DFT results

Compound & Symmetry & Theory & Resistivity times mean free path along worst axis [×10⁻¹⁶ Ω m²] & Spin polarisation of current [%] \\
\hline
HfTi3Zn8 & P3m1 & DFT-r2SCAN & 20.1 & -4 \\